compound	space group	method	unit cell volume (5 atoms) [Å³]
GeHfO3	Pm-3m, no. 221	TM	67.31